Task: estimate the HSE06 + SOC result for electrons in Na3BO3 [P21/c].
Answer: thermoelectric power at 900 K and a carrier density of 1e+18 cm⁻³ -551 μV K⁻¹, thermoelectric power at 900 K and a carrier density of 1e+19 cm⁻³ -354 μV K⁻¹ and thermoelectric power at 900 K and a carrier density of 1e+20 cm⁻³ -170 μV K⁻¹

Task: estimate the r²SCAN + SOC result for conduction electrons in LiOH·H2O [C2/m, no. 12].
Answer: thermoelectric power at 900 K and a carrier density of 1e+18 cm⁻³ -562 μV K⁻¹, thermoelectric power at 900 K and a carrier density of 1e+19 cm⁻³ -365 μV K⁻¹ and thermoelectric power at 900 K and a carrier density of 1e+20 cm⁻³ -179 μV K⁻¹

Task: estimate the r²SCAN + SOC result for hole transport in ordered Hf0.5Ti0.5O2 [P1, no. 1].
Answer: thermoelectric power at 900 K and a carrier density of 1e+18 cm⁻³ 859 μV K⁻¹, thermoelectric power at 900 K and a carrier density of 1e+19 cm⁻³ 660 μV K⁻¹, thermoelectric power at 900 K and a carrier density of 1e+20 cm⁻³ 462 μV K⁻¹ and thermoelectric power at 900 K and a carrier density of 1e+21 cm⁻³ 268 μV K⁻¹

Q: What does r²SCAN + SOC give for holes in Mg2OSe [Pmmn]?
A: The thermoelectric power at 900 K and a carrier density of 1e+18 cm⁻³ is 703 μV K⁻¹, the thermoelectric power at 900 K and a carrier density of 1e+19 cm⁻³ is 505 μV K⁻¹, the thermoelectric power at 900 K and a carrier density of 1e+20 cm⁻³ is 306 μV K⁻¹ and the thermoelectric power at 900 K and a carrier density of 1e+21 cm⁻³ is 109 μV K⁻¹.

Q: What does HSE06 + SOC give for hole transport in Mg4P6N12Te [I-43m, no. 217]?
A: The thermoelectric power at 900 K and a carrier density of 1e+18 cm⁻³ is 791 μV K⁻¹, the thermoelectric power at 900 K and a carrier density of 1e+19 cm⁻³ is 593 μV K⁻¹, the thermoelectric power at 900 K and a carrier density of 1e+20 cm⁻³ is 394 μV K⁻¹ and the thermoelectric power at 900 K and a carrier density of 1e+21 cm⁻³ is 193 μV K⁻¹.

Task: estimate the r²SCAN + SOC result for conduction electrons in Ba5P4 [Cmce, no. 64] (remark: The undoped crystal's own electrons and holes change the coefficient by 10 μV/K or more up to 10¹⁸ per cm³ at 900 K, and the second set's often at heavier doping and lower temperature too. Those values hang on the gap, and on giving electrons and holes the same relaxation time. r2SCAN usually makes a gap too narrow. HSE06 gives these bands a gap of 1.52 eV).
Answer: thermoelectric power at 900 K and a carrier density of 1e+18 cm⁻³ -300 μV K⁻¹, thermoelectric power at 900 K and a carrier density of 1e+19 cm⁻³ -584 μV K⁻¹, thermoelectric power at 900 K and a carrier density of 1e+20 cm⁻³ -395 μV K⁻¹ and thermoelectric power at 900 K and a carrier density of 1e+21 cm⁻³ -192 μV K⁻¹

Task: estimate the r²SCAN + SOC result for hole transport in YAlGeO5 [Pbam, no. 55] (remark: The holes are so heavy that they may hop rather than move in bands, which the calculation assumes).
Answer: thermoelectric power at 900 K and a carrier density of 1e+18 cm⁻³ 853 μV K⁻¹, thermoelectric power at 900 K and a carrier density of 1e+19 cm⁻³ 655 μV K⁻¹, thermoelectric power at 900 K and a carrier density of 1e+20 cm⁻³ 457 μV K⁻¹ and thermoelectric power at 900 K and a carrier density of 1e+21 cm⁻³ 258 μV K⁻¹

Task: estimate the HSE06 + SOC result for electrons in LaMg3Sb3 [R-3].
Answer: thermoelectric power at 900 K and a carrier density of 1e+18 cm⁻³ -570 μV K⁻¹, thermoelectric power at 900 K and a carrier density of 1e+19 cm⁻³ -511 μV K⁻¹, thermoelectric power at 900 K and a carrier density of 1e+20 cm⁻³ -315 μV K⁻¹ and thermoelectric power at 900 K and a carrier density of 1e+21 cm⁻³ -122 μV K⁻¹

Task: estimate the r²SCAN + SOC result for conduction electrons in yttrium(III) fluoride [P-3c1, no. 165] (remark: The electrons are so heavy that they may hop rather than move in bands, which the calculation assumes).
Answer: thermoelectric power at 900 K and a carrier density of 1e+18 cm⁻³ -857 μV K⁻¹, thermoelectric power at 900 K and a carrier density of 1e+19 cm⁻³ -659 μV K⁻¹, thermoelectric power at 900 K and a carrier density of 1e+20 cm⁻³ -461 μV K⁻¹ and thermoelectric power at 900 K and a carrier density of 1e+21 cm⁻³ -261 μV K⁻¹

Task: estimate the HSE06 + SOC result for holes in CaGa2S4 [Cccm].
Answer: thermoelectric power at 900 K and a carrier density of 1e+18 cm⁻³ 731 μV K⁻¹, thermoelectric power at 900 K and a carrier density of 1e+19 cm⁻³ 533 μV K⁻¹, thermoelectric power at 900 K and a carrier density of 1e+20 cm⁻³ 336 μV K⁻¹ and thermoelectric power at 900 K and a carrier density of 1e+21 cm⁻³ 149 μV K⁻¹

Q: What does r²SCAN + SOC give for hole transport in ZnAlON [Pmc21, no. 26]?
A: The thermoelectric power at 900 K and a carrier density of 1e+18 cm⁻³ is 748 μV K⁻¹, the thermoelectric power at 900 K and a carrier density of 1e+19 cm⁻³ is 550 μV K⁻¹, the thermoelectric power at 900 K and a carrier density of 1e+20 cm⁻³ is 353 μV K⁻¹ and the thermoelectric power at 900 K and a carrier density of 1e+21 cm⁻³ is 166 μV K⁻¹.

Task: estimate the r²SCAN + SOC result for hole transport in Rb3MgH5 [I4/mcm, no. 140].
Answer: thermoelectric power at 900 K and a carrier density of 1e+18 cm⁻³ 678 μV K⁻¹, thermoelectric power at 900 K and a carrier density of 1e+19 cm⁻³ 480 μV K⁻¹, thermoelectric power at 900 K and a carrier density of 1e+20 cm⁻³ 285 μV K⁻¹ and thermoelectric power at 900 K and a carrier density of 1e+21 cm⁻³ 108 μV K⁻¹

Q: What does r²SCAN + SOC give for conduction electrons in ScTiSbO6 [P-31c, no. 163]?
A: The thermoelectric power at 900 K and a carrier density of 1e+18 cm⁻³ is -818 μV K⁻¹, the thermoelectric power at 900 K and a carrier density of 1e+19 cm⁻³ is -620 μV K⁻¹, the thermoelectric power at 900 K and a carrier density of 1e+20 cm⁻³ is -422 μV K⁻¹ and the thermoelectric power at 900 K and a carrier density of 1e+21 cm⁻³ is -226 μV K⁻¹.

Task: estimate the r²SCAN + SOC result for holes in CaCuScTe3 [P21/m] (remark: The undoped crystal's own electrons and holes change the coefficient by 10 μV/K or more up to 10¹⁹ per cm³ at 600 K and up to 10²⁰ at 900 K, and the second set's often at heavier doping and lower temperature too. Those values, of which some even have their sign reversed, hang on the gap, and on giving electrons and holes the same relaxation time. r2SCAN usually makes a gap too narrow. HSE06 gives these bands a gap of 0.70 eV).
Answer: thermoelectric power at 900 K and a carrier density of 1e+18 cm⁻³ -6 μV K⁻¹, thermoelectric power at 900 K and a carrier density of 1e+19 cm⁻³ 66 μV K⁻¹, thermoelectric power at 900 K and a carrier density of 1e+20 cm⁻³ 201 μV K⁻¹ and thermoelectric power at 900 K and a carrier density of 1e+21 cm⁻³ 76 μV K⁻¹

Task: estimate the r²SCAN + SOC result for conduction electrons in ZnC4O4·2H2O [C2/c, no. 15] (remark: The electrons are so heavy that they may hop rather than move in bands, which the calculation assumes).
Answer: thermoelectric power at 900 K and a carrier density of 1e+18 cm⁻³ -849 μV K⁻¹, thermoelectric power at 900 K and a carrier density of 1e+19 cm⁻³ -651 μV K⁻¹, thermoelectric power at 900 K and a carrier density of 1e+20 cm⁻³ -452 μV K⁻¹ and thermoelectric power at 900 K and a carrier density of 1e+21 cm⁻³ -252 μV K⁻¹

Task: estimate the HSE06 + SOC result for conduction electrons in potassium barium orthophosphate [Pnma, no. 62].
Answer: thermoelectric power at 900 K and a carrier density of 1e+18 cm⁻³ -542 μV K⁻¹, thermoelectric power at 900 K and a carrier density of 1e+19 cm⁻³ -345 μV K⁻¹ and thermoelectric power at 900 K and a carrier density of 1e+20 cm⁻³ -162 μV K⁻¹

Task: estimate the HSE06 + SOC result for hole transport in RbNaO [P4/nmm, no. 129].
Answer: thermoelectric power at 900 K and a carrier density of 1e+18 cm⁻³ 908 μV K⁻¹, thermoelectric power at 900 K and a carrier density of 1e+19 cm⁻³ 710 μV K⁻¹, thermoelectric power at 900 K and a carrier density of 1e+20 cm⁻³ 512 μV K⁻¹ and thermoelectric power at 900 K and a carrier density of 1e+21 cm⁻³ 317 μV K⁻¹

Q: What does r²SCAN + SOC give for conduction electrons in ordered Mg0.75Hg0.25Se [P-43m, no. 215]?
A: The thermoelectric power at 900 K and a carrier density of 1e+18 cm⁻³ is -422 μV K⁻¹, the thermoelectric power at 900 K and a carrier density of 1e+19 cm⁻³ is -233 μV K⁻¹ and the thermoelectric power at 900 K and a carrier density of 1e+20 cm⁻³ is -98 μV K⁻¹.

Q: What does r²SCAN + SOC give for hole transport in CaPd(BO3)2 [R-3, no. 148]?
A: The thermoelectric power at 900 K and a carrier density of 1e+18 cm⁻³ is 857 μV K⁻¹, the thermoelectric power at 900 K and a carrier density of 1e+19 cm⁻³ is 659 μV K⁻¹, the thermoelectric power at 900 K and a carrier density of 1e+20 cm⁻³ is 460 μV K⁻¹ and the thermoelectric power at 900 K and a carrier density of 1e+21 cm⁻³ is 263 μV K⁻¹.

Task: estimate the r²SCAN + SOC result for conduction electrons in Hg2ZnTe3 [Cc, no. 9] (remark: The undoped crystal's own electrons and holes change the coefficient by 10 μV/K or more up to 10¹⁸ per cm³ at 600 K and up to 10¹⁹ at 900 K, and the second set's often at heavier doping and lower temperature too. Those values hang on the gap, and on giving electrons and holes the same relaxation time. r2SCAN usually makes a gap too narrow. HSE06 gives these bands a gap of 0.38 eV).
Answer: thermoelectric power at 900 K and a carrier density of 1e+18 cm⁻³ -74 μV K⁻¹ and thermoelectric power at 900 K and a carrier density of 1e+19 cm⁻³ -98 μV K⁻¹

Q: What does r²SCAN + SOC give for conduction electrons in Ba2CaIn2As4 [C2/m, no. 12] (remark: The undoped crystal's own electrons and holes change the coefficient by 10 μV/K or more up to 10¹⁸ per cm³ at 600 K and up to 10¹⁹ at 900 K, and the second set's often at heavier doping and lower temperature too. Those values hang on the gap, and on giving electrons and holes the same relaxation time. r2SCAN usually makes a gap too narrow. HSE06 gives these bands a gap of 0.76 eV)?
A: The thermoelectric power at 900 K and a carrier density of 1e+18 cm⁻³ is -144 μV K⁻¹, the thermoelectric power at 900 K and a carrier density of 1e+19 cm⁻³ is -269 μV K⁻¹, the thermoelectric power at 900 K and a carrier density of 1e+20 cm⁻³ is -200 μV K⁻¹ and the thermoelectric power at 900 K and a carrier density of 1e+21 cm⁻³ is -57 μV K⁻¹.

Q: What does HSE06 + SOC give for conduction electrons in ordered Ga0.5Al0.5Sb [I-42d, no. 122]?
A: The thermoelectric power at 900 K and a carrier density of 1e+18 cm⁻³ is -661 μV K⁻¹, the thermoelectric power at 900 K and a carrier density of 1e+19 cm⁻³ is -465 μV K⁻¹, the thermoelectric power at 900 K and a carrier density of 1e+20 cm⁻³ is -276 μV K⁻¹ and the thermoelectric power at 900 K and a carrier density of 1e+21 cm⁻³ is -121 μV K⁻¹.

Q: What does r²SCAN + SOC give for conduction electrons in AgMgAlF6 [P-31c, no. 163]?
A: The thermoelectric power at 900 K and a carrier density of 1e+18 cm⁻³ is -571 μV K⁻¹, the thermoelectric power at 900 K and a carrier density of 1e+19 cm⁻³ is -374 μV K⁻¹ and the thermoelectric power at 900 K and a carrier density of 1e+20 cm⁻³ is -189 μV K⁻¹.

Task: estimate the r²SCAN + SOC result for conduction electrons in Be2SnSiAs4 [I-4, no. 82] (remark: The undoped crystal's own electrons and holes change the coefficient by 10 μV/K or more up to 10¹⁸ per cm³ at 900 K, and the second set's often at heavier doping and lower temperature too. Those values hang on the gap, and on giving electrons and holes the same relaxation time. r2SCAN usually makes a gap too narrow. HSE06 gives these bands a gap of 1.20 eV).
Answer: thermoelectric power at 900 K and a carrier density of 1e+18 cm⁻³ -499 μV K⁻¹, thermoelectric power at 900 K and a carrier density of 1e+19 cm⁻³ -349 μV K⁻¹, thermoelectric power at 900 K and a carrier density of 1e+20 cm⁻³ -189 μV K⁻¹ and thermoelectric power at 900 K and a carrier density of 1e+21 cm⁻³ -119 μV K⁻¹

Q: What does HSE06 + SOC give for electrons in HfBe5 [P6/mmm]?
A: The thermoelectric power at 900 K and a carrier density of 1e+18 cm⁻³ is 19 μV K⁻¹, the thermoelectric power at 900 K and a carrier density of 1e+19 cm⁻³ is 19 μV K⁻¹, the thermoelectric power at 900 K and a carrier density of 1e+20 cm⁻³ is 18 μV K⁻¹ and the thermoelectric power at 900 K and a carrier density of 1e+21 cm⁻³ is 14 μV K⁻¹.

Task: estimate the r²SCAN + SOC result for conduction electrons in ordered ZrSe0.5S1.5 [C2/m, no. 12] (remark: The undoped crystal's own electrons and holes change the coefficient by 10 μV/K or more up to 10¹⁸ per cm³ at 900 K, and the second set's often at heavier doping and lower temperature too. Those values hang on the gap, and on giving electrons and holes the same relaxation time. r2SCAN usually makes a gap too narrow. HSE06 gives these bands a gap of 1.26 eV).
Answer: thermoelectric power at 900 K and a carrier density of 1e+18 cm⁻³ -403 μV K⁻¹, thermoelectric power at 900 K and a carrier density of 1e+19 cm⁻³ -484 μV K⁻¹, thermoelectric power at 900 K and a carrier density of 1e+20 cm⁻³ -297 μV K⁻¹ and thermoelectric power at 900 K and a carrier density of 1e+21 cm⁻³ -121 μV K⁻¹

Task: estimate the HSE06 + SOC result for conduction electrons in double perovskite Ca2TiSiO6.
Answer: thermoelectric power at 900 K and a carrier density of 1e+18 cm⁻³ -806 μV K⁻¹, thermoelectric power at 900 K and a carrier density of 1e+19 cm⁻³ -608 μV K⁻¹, thermoelectric power at 900 K and a carrier density of 1e+20 cm⁻³ -410 μV K⁻¹ and thermoelectric power at 900 K and a carrier density of 1e+21 cm⁻³ -220 μV K⁻¹

Task: estimate the r²SCAN + SOC result for conduction electrons in La2ScInO6 [P21/c, no. 14].
Answer: thermoelectric power at 900 K and a carrier density of 1e+18 cm⁻³ -811 μV K⁻¹, thermoelectric power at 900 K and a carrier density of 1e+19 cm⁻³ -612 μV K⁻¹, thermoelectric power at 900 K and a carrier density of 1e+20 cm⁻³ -414 μV K⁻¹ and thermoelectric power at 900 K and a carrier density of 1e+21 cm⁻³ -220 μV K⁻¹

Task: estimate the r²SCAN + SOC result for hole transport in Rb2SiAs2 [Ibam, no. 72].
Answer: thermoelectric power at 900 K and a carrier density of 1e+18 cm⁻³ 670 μV K⁻¹, thermoelectric power at 900 K and a carrier density of 1e+19 cm⁻³ 477 μV K⁻¹, thermoelectric power at 900 K and a carrier density of 1e+20 cm⁻³ 283 μV K⁻¹ and thermoelectric power at 900 K and a carrier density of 1e+21 cm⁻³ 105 μV K⁻¹

Task: estimate the HSE06 + SOC result for conduction electrons in Zr6O11 [Pmm2, no. 25].
Answer: thermoelectric power at 900 K and a carrier density of 1e+18 cm⁻³ -621 μV K⁻¹, thermoelectric power at 900 K and a carrier density of 1e+19 cm⁻³ -495 μV K⁻¹, thermoelectric power at 900 K and a carrier density of 1e+20 cm⁻³ -298 μV K⁻¹ and thermoelectric power at 900 K and a carrier density of 1e+21 cm⁻³ -107 μV K⁻¹

Q: What does r²SCAN + SOC give for electrons in SrTeO3·H2O [P21/c]?
A: The thermoelectric power at 900 K and a carrier density of 1e+18 cm⁻³ is -732 μV K⁻¹, the thermoelectric power at 900 K and a carrier density of 1e+19 cm⁻³ is -533 μV K⁻¹, the thermoelectric power at 900 K and a carrier density of 1e+20 cm⁻³ is -336 μV K⁻¹ and the thermoelectric power at 900 K and a carrier density of 1e+21 cm⁻³ is -145 μV K⁻¹.

Q: What does r²SCAN + SOC give for conduction electrons in Al2SnS4 [Cccm, no. 66]?
A: The thermoelectric power at 900 K and a carrier density of 1e+18 cm⁻³ is -680 μV K⁻¹, the thermoelectric power at 900 K and a carrier density of 1e+19 cm⁻³ is -482 μV K⁻¹, the thermoelectric power at 900 K and a carrier density of 1e+20 cm⁻³ is -291 μV K⁻¹ and the thermoelectric power at 900 K and a carrier density of 1e+21 cm⁻³ is -140 μV K⁻¹.